Calculated properties

tetragonal ZnInGaTe4 (I-4, tetragonal)
functional: r2SCAN+rVV10 shifted to the HSE06 gap
refractive index at long wavelengths: 2.93
electronic permittivity: 8.58
refractive index at 589 nm: 3.46
birefringence at long wavelengths: 0.008
birefringence at 589 nm: 0.059
onset of direct absorption at 1 per μm: 1.93 eV

tetragonal Fe2RhPt (P4/mmm, tetragonal)
functional: r²SCAN
width of hyperbolic range: 0.01 eV
mean interband ε2 from 800 to 2500 nm: 38